Calculated properties

When CdCoOS in P4/nmm is calculated with DFT-r2SCAN (remark: doubtful), the cell volume V is 127.7 Å³ and the number of formula units Z is 2.